Ruddlesden-Popper Ca₃Ti₂O₇ by r2SCAN meta-GGA → averaged Ca self-IFC 126 N/m, averaged Ti self-IFC 336 N/m, averaged O self-IFC 181 N/m
Be₂Sn₂As₃P (C2) by r2SCAN meta-GGA → averaged Be self-IFC 120 N/m, averaged Sn self-IFC 182 N/m, averaged As self-IFC 165 N/m, averaged P self-IFC 175 N/m
ZnCrTeO₆ (P3̄1c) by r2SCAN meta-GGA → averaged Zn self-IFC 83 N/m, averaged Cr self-IFC 445 N/m, averaged Te self-IFC 690 N/m, averaged O self-IFC 240 N/m
MgAlF5·2H2O (Imma) by r2SCAN meta-GGA → averaged Mg self-IFC 193 N/m, averaged Al self-IFC 391 N/m, averaged O self-IFC 605 N/m, averaged H self-IFC 284 N/m, averaged F self-IFC 152 N/m
KBe2(BO3)F2 (R32) by r2SCAN meta-GGA → averaged K self-IFC 33 N/m, averaged Be self-IFC 296 N/m, averaged B self-IFC 691 N/m, averaged O self-IFC 425 N/m, averaged F self-IFC 128 N/m
SrCu2GeS4 (P3221) by r2SCAN meta-GGA → averaged Sr self-IFC 57 N/m, averaged Cu self-IFC 61 N/m, averaged Ge self-IFC 250 N/m, averaged S self-IFC 140 N/m
Ta3W (Immm) by r2SCAN meta-GGA → averaged Ta self-IFC 206 N/m, averaged W self-IFC 236 N/m
La₃CuSnS₇ (P6₃) by r2SCAN meta-GGA → averaged La self-IFC 110 N/m, averaged Cu self-IFC 97 N/m, averaged Sn self-IFC 244 N/m, averaged S self-IFC 113 N/m
Ca₂PtScO₆ (P2₁/c) by r2SCAN meta-GGA → averaged Ca self-IFC 105 N/m, averaged Pt self-IFC 732 N/m, averaged Sc self-IFC 208 N/m, averaged O self-IFC 182 N/m
Gd₄Hf₃O₁₂ (P1̄) by r2SCAN meta-GGA → averaged Gd self-IFC 237 N/m, averaged Hf self-IFC 360 N/m, averaged O self-IFC 189 N/m
ThTc₂ (P6₃/mmc) by r2SCAN meta-GGA → averaged Th self-IFC 128 N/m, averaged Tc self-IFC 142 N/m
pyrochlore Hg₂Sb₂O₇ by r2SCAN meta-GGA → averaged Hg self-IFC 118 N/m, averaged Sb self-IFC 558 N/m, averaged O self-IFC 215 N/m
Ca₂MgPtO₆ (P2₁/c) by r2SCAN meta-GGA → averaged Ca self-IFC 106 N/m, averaged Mg self-IFC 156 N/m, averaged Pt self-IFC 758 N/m, averaged O self-IFC 185 N/m
MnSnF6 (R-3) by r²SCAN+U → averaged Mn self-IFC 164 N/m, averaged Sn self-IFC 565 N/m, averaged F self-IFC 131 N/m
RbMgBO₃ (P2₁3) by r2SCAN meta-GGA → averaged Rb self-IFC 53 N/m, averaged Mg self-IFC 150 N/m, averaged B self-IFC 667 N/m, averaged O self-IFC 310 N/m
D011 NiAl₃ by r2SCAN meta-GGA → averaged Ni self-IFC 165 N/m, averaged Al self-IFC 118 N/m